Calculated properties

r²SCAN gives SrNi₄Ga₂ in I4/mcm a unit cell volume of 417.8 Å³, a number of formula units Z of 4 and a volume per atom of 14.92 Å³.
PBE gives Ge₂SiC in P3m1 a unit cell volume of 67.69 Å³ and a number of atoms in the cell of 4.
r²SCAN gives Li₄CuAl₃O₈ in R3̄m a unit cell volume (hexagonal axes, Z = 3) of 390.7 Å³.
r²SCAN predicts that Y4Ga2N in I4/mmm has a unit cell volume (14 atoms) of 326.2 Å³ and a volume per atom of 23.30 Å³.
r²SCAN predicts that InNiSn in P4₂/mmc has a unit cell volume (6 atoms) of 118.7 Å³.
PBEsol gives V2Co3 in I4/mmm a unit cell volume of 110.9 Å³ and a number of atoms in the cell of 10.
r²SCAN gives Sc3O4F in Cmcm a unit cell volume of 433.3 Å³, a number of atoms in the cell of 32 and a volume per atom of 13.54 Å³.
rev-vdW-DF2 predicts that alpha-tungsten monoboride has a unit cell volume of 166.4 Å³ and a number of formula units Z of 8.
PBE predicts that fcc cobalt has a unit cell volume (4 atoms) of 43.84 Å³.
TPSS gives tungsten a unit cell volume of 32.00 Å³ and a number of atoms in the cell of 2.
PBEsol gives ordered YIn₀.₅Ga₀.₅S₃ in P6̄m2 a unit cell volume of 232.5 Å³ and a number of atoms in the cell of 10.
r²SCAN predicts that V₄NiB₄ in C2/m has a unit cell volume of 164.5 Å³, a number of formula units Z of 2 and a volume per atom of 9.140 Å³.
r2SCAN+rVV10 gives C₂H₆N₄O in P2₁/c a unit cell volume (Z = 4) of 449.3 Å³.
r²SCAN predicts that Sc₃Pd₄ in R3̄ has a unit cell volume (hexagonal axes, 42 atoms) of 731.6 Å³.
EAM (force field) gives Fe₅Co₄Pt in P4/mmm (remark: doubtful: it relaxed to a cell whose proportions differ from the given one's by over 8%) a unit cell volume of 114.8 Å³ and a number of atoms in the cell of 10.
r2SCAN+rVV10 gives MoO₂F in Cmcm a unit cell volume of 201.0 Å³ and a number of atoms in the cell of 16.
MACE-MPA-0 (machine-learned potential) predicts that NaLi₂Zr₃Rh₃Sn₃ in Imm2 has a unit cell volume of 413.5 Å³ and a number of atoms in the cell of 24.
r2SCAN+D4 predicts that K₂NaBi in P6₃/mmc has a unit cell volume of 313.5 Å³ and a number of atoms in the cell of 8.
PET-MAD-S 1.6 (machine-learned potential) predicts that ordered Ga₀.₅Al₀.₅N in R3̄m has a unit cell volume (hexagonal axes) of 211.2 Å³ and a number of atoms in the cell of 24.
r²SCAN gives La₂Pt₂Ga in C2/c a unit cell volume (Z = 4) of 456.4 Å³.
r²SCAN predicts that Sr₂NiGa₃ in Pmm2 has a unit cell volume of 146.1 Å³ and a number of atoms in the cell of 6.
r²SCAN gives CaRu2Se5 in P-1 a unit cell volume (64 atoms) of 1306 Å³.
r²SCAN gives DyRh₂Zn₂₀ in Fd3̄m a unit cell volume (Z = 8) of 2754 Å³.
r2SCAN+SOC predicts that YHfRuIr in I4/mmm has a unit cell volume of 294.6 Å³, a number of atoms in the cell of 16 and a volume per atom of 18.41 Å³.
r²SCAN predicts that CdHg₂Be₂O₅ in R3m has a unit cell volume (hexagonal axes, 30 atoms) of 363.2 Å³.
r²SCAN gives lithium metagermanate in Pnma a unit cell volume (Z = 4) of 256.3 Å³ and a volume per atom of 10.68 Å³.
PBEsol predicts that ordered Ga₀.₅Al₀.₅P₀.₅Sb₀.₅ in Pm has a unit cell volume of 194.2 Å³ and a number of atoms in the cell of 8.
r²SCAN gives ordered Zr₀.₅Ti₀.₅O₂ in P2/c a unit cell volume (12 atoms) of 154.4 Å³.
PBEsol+D3(BJ) predicts that Pu₂Pd₂In in P4/mbm (remark: not the ground state) has a unit cell volume of 203.5 Å³ and a number of formula units Z of 2.
r²SCAN gives Rb₂TeBrClF₄ in P1̄ a unit cell volume (Z = 2) of 447.8 Å³.
PBEsol gives Sr₆Cu₂AuBi₃ in Immm a unit cell volume (Z = 2) of 720.8 Å³ and a volume per atom of 30.03 Å³.
r2SCAN+rVV10 predicts that Ta₃MoN₂ in P3m1 has a unit cell volume of 77.99 Å³ and a number of formula units Z of 1.